{"formula": "SrPd2Bi2", "sg": "I4/mmm", "xc": "GGA-PBEsol", "E_f [eV/atom]": -0.55}
{"formula": "rhombohedral GeAs2Te4", "sg": "R-3m", "xc": "r²SCAN+D4", "E_f [eV/atom]": 0.01}
{"formula": "Cd2PtO4", "sg": "Pbam", "xc": "r²SCAN+rVV10", "remark": "doubtful: it includes the strain energy of another functional's geometry", "E_f [eV/atom]": -1.11}
{"formula": "monoclinic Mg2Pd5", "sg": "C2/c", "xc": "r²SCAN", "E_f [eV/atom]": -0.49}
{"formula": "B11 TiAu", "sg": "P4/nmm", "xc": "vdW-DF-cx", "E_f [eV/atom]": -0.47}
{"formula": "orthorhombic Ti2AgAu", "sg": "Pmma", "xc": "r²SCAN", "E_f [eV/atom]": -0.26}
{"formula": "monoclinic CaCrP2O7", "sg": "P21/c", "xc": "r²SCAN+U", "E_f [eV/atom]": -2.68}
{"formula": "monoclinic Mg2Ir3Zn6", "sg": "C2/m", "xc": "r²SCAN", "E_f [eV/atom]": -0.28}
{"formula": "monoclinic Hg2Ga2Br7", "sg": "Cm", "xc": "r²SCAN+rVV10", "E_f [eV/atom]": -0.68}
{"formula": "orthorhombic La2PdPtZn4", "sg": "Amm2", "xc": "r²SCAN", "E_f [eV/atom]": -0.69}
{"formula": "monoclinic tristrontium uranate (Sr3UO6)", "sg": "P21/c", "xc": "r²SCAN", "E_f [eV/atom]": -3.35, "expt.": "Sr3UO6 (P21): formation enthalpy -3263.4 kJ/mol (298.15 K, weighted average of two sets of experiments, solution calorimetry)"}
{"formula": "AgFeO(SeO3)", "sg": "P21", "xc": "r²SCAN+U+rVV10", "E_f [eV/atom]": -0.96}
{"formula": "tetragonal Rb2SeBr4", "sg": "I4/mmm", "xc": "rSCAN", "E_f [eV/atom]": -1.30}
{"formula": "AuGe2Se2", "sg": "C2/m", "xc": "r²SCAN+rVV10", "E_f [eV/atom]": -0.13}
{"formula": "cubic DyLi2Pb", "sg": "Fm-3m", "xc": "MACE-MPA-0 (machine-learned potential)", "E_f [eV/atom]": -0.28}
{"formula": "Ag2MnGeS4", "sg": "I-42m", "xc": "r²SCAN", "E_f [eV/atom]": -0.50}
{"formula": "tetragonal ordered CaGe0.5Si0.5N2", "sg": "I-4", "xc": "MACE-MPA-0+D3(BJ) (machine-learned potential)", "E_f [eV/atom]": -1.14}
{"formula": "orthorhombic CsTlCu2F4", "sg": "I222", "xc": "HSE", "E_f [eV/atom]": -1.76}
{"formula": "orthorhombic TaVCN", "sg": "Imm2", "xc": "r²SCAN+rVV10", "remark": "doubtful: it includes the strain energy of another functional's geometry", "E_f [eV/atom]": -0.80}
{"formula": "B11 ZrAg", "sg": "P4/nmm", "xc": "LDA", "E_f [eV/atom]": -0.16}
{"formula": "rhombohedral La2Co3Ru", "sg": "R-3m", "case": "spin-unpolarized", "xc": "r²SCAN", "E_f [eV/atom]": 0.12}
{"formula": "tetragonal Gd4BiSbO4", "sg": "P4/mmm", "case": "(1,1) superlattice", "xc": "HSE", "E_f [eV/atom]": -2.75}
{"formula": "orthorhombic Sr2Sc2O5", "sg": "Pnma", "xc": "r²SCAN", "E_f [eV/atom]": -3.29}
{"formula": "monoclinic Mg6SSe2Te3", "sg": "Pm", "xc": "LDA", "E_f [eV/atom]": -1.07}
{"formula": "rhombohedral NiCu", "sg": "R-3m", "xc": "AM05", "E_f [eV/atom]": 0.01}
{"formula": "orthorhombic SrMgIr", "sg": "Pnma", "xc": "r²SCAN", "E_f [eV/atom]": -0.26}
{"formula": "monoclinic Y2AsN3", "sg": "Cm", "xc": "r²SCAN", "E_f [eV/atom]": -1.10}
{"formula": "ScMoMn", "sg": "Imma", "xc": "r²SCAN", "E_f [eV/atom]": -0.02}
{"formula": "orthorhombic Mo2IrCu2Pt3", "sg": "Pmm2", "xc": "PET-OMat-S (machine-learned potential)", "E_f [eV/atom]": -0.14}
{"formula": "GdY3O6", "sg": "C2", "xc": "r²SCAN", "E_f [eV/atom]": -3.83}
{"formula": "monoclinic HfZrTiNi3PdAs4", "sg": "Pm", "xc": "r²SCAN", "E_f [eV/atom]": -0.80}
{"formula": "TlCaGaO4", "sg": "Cmcm", "xc": "r²SCAN", "E_f [eV/atom]": -1.94}